DFT results

compound  theory  remark  result
C2/c Bi2Se3O10(11-1) on F-43m ZnTe(110)  r2SCAN+rVV10 with HSE06 band edges  -  ΔE<sub>v</sub> (Bi<sub>2</sub>Se<sub>3</sub>O<sub>10</sub> relative to ZnTe) -2.79 eV
BaWO<sub>4</sub>(001) (I4<sub>1</sub>/a)/GaP(100) (F-43m) heterostructure, lattice match 2  r2SCAN+rVV10 with HSE06 band edges  -  ΔE<sub>v</sub> (BaWO<sub>4</sub> relative to GaP) -4.45 eV; ΔE<sub>c</sub> (BaWO<sub>4</sub> relative to GaP) -0.445 eV
P-4m2 HgCdTe2(100) [zincblende (110)] on I-42d ZnSnSb2(110), fit 2  r2SCAN+rVV10 with dielectric-dependent hybrid r2SCAN band edges  not checked against measurements  ΔE<sub>v</sub> (HgCdTe<sub>2</sub> relative to ZnSnSb<sub>2</sub>) -0.57 eV; ΔE<sub>c</sub> (HgCdTe<sub>2</sub> relative to ZnSnSb<sub>2</sub>) -0.39 eV
Fm-3m CsF(100) on P4/nmm BaZrN2(001)  r2SCAN+rVV10 with HSE06 band edges  -  ΔE<sub>v</sub> (CsF relative to BaZrN<sub>2</sub>) -4.70 eV; ΔE<sub>c</sub> (CsF relative to BaZrN<sub>2</sub>) 0.663 eV
F-43m YNiSb(110) on Fm-3m LiBr(110)  r2SCAN+rVV10 with HSE06 band edges  -  ΔE<sub>v</sub> (YNiSb relative to LiBr) 4.29 eV; ΔE<sub>c</sub> (YNiSb relative to LiBr) -1.45 eV
CuInTe<sub>2</sub>(001) (I-42d)/ZnTe(100) (F-43m) heterostructure, lattice match 2  r2SCAN+rVV10  not checked against measurements  ΔE<sub>v</sub> (CuInTe<sub>2</sub> relative to ZnTe) 0.62 eV; ΔE<sub>c</sub> (CuInTe<sub>2</sub> relative to ZnTe) -0.67 eV
K<sub>3</sub>OI(100) (Pm-3m)/Rb<sub>2</sub>HgO<sub>2</sub>(110) (I4/mmm) heterostructure  r2SCAN+rVV10 with HSE06 band edges  -  ΔE<sub>v</sub> (K<sub>3</sub>OI relative to Rb<sub>2</sub>HgO<sub>2</sub>) 1.83 eV; ΔE<sub>c</sub> (K<sub>3</sub>OI relative to Rb<sub>2</sub>HgO<sub>2</sub>) 0.79 eV
AlP(110) (F-43m)/HfSe<sub>3</sub>(001) (P2<sub>1</sub>/m) heterostructure  r2SCAN+rVV10 with HSE06 band edges  -  ΔE<sub>v</sub> (AlP relative to HfSe<sub>3</sub>) 0.329 eV; ΔE<sub>c</sub> (AlP relative to HfSe<sub>3</sub>) 1.77 eV
AlAs(110) (F-43m)/ZrO<sub>2</sub>(110) (Fm-3m) heterostructure  r2SCAN+rVV10 with HSE06 band edges  -  ΔE<sub>v</sub> (AlAs relative to ZrO<sub>2</sub>) 3.16 eV; ΔE<sub>c</sub> (AlAs relative to ZrO<sub>2</sub>) 0.14 eV
Sr<sub>2</sub>TiO<sub>4</sub>(001) (I4/mmm)/ZnS(100) (F-43m) heterostructure  r2SCAN+rVV10 with HSE06 band edges  -  ΔE<sub>v</sub> (Sr<sub>2</sub>TiO<sub>4</sub> relative to ZnS) -1.14 eV; ΔE<sub>c</sub> (Sr<sub>2</sub>TiO<sub>4</sub> relative to ZnS) -1.01 eV
AgGaSe<sub>2</sub>(101) (I-42d)/MgGeAs<sub>2</sub>(101) (I-42d) heterostructure, lattice match 2  r2SCAN+rVV10 with dielectric-dependent hybrid r2SCAN band edges  this method missed its lab check  ΔE<sub>v</sub> (AgGaSe<sub>2</sub> relative to MgGeAs<sub>2</sub>) -0.30 eV; ΔE<sub>c</sub> (AgGaSe<sub>2</sub> relative to MgGeAs<sub>2</sub>) -0.38 eV
R-3m CuRhO2(01-12) on Cc Cu2SiS3(010)  r2SCAN+rVV10 with HSE06 band edges  -  ΔE<sub>v</sub> (CuRhO<sub>2</sub> relative to Cu<sub>2</sub>SiS<sub>3</sub>) 0.01 eV; ΔE<sub>c</sub> (CuRhO<sub>2</sub> relative to Cu<sub>2</sub>SiS<sub>3</sub>) -0.20 eV
Fm-3m NaF(100) on R-3m RbLuSe2(11-20), fit 2  r2SCAN+rVV10 with HSE06 band edges  -  ΔE<sub>v</sub> (NaF relative to RbLuSe<sub>2</sub>) -5.26 eV; ΔE<sub>c</sub> (NaF relative to RbLuSe<sub>2</sub>) 0.917 eV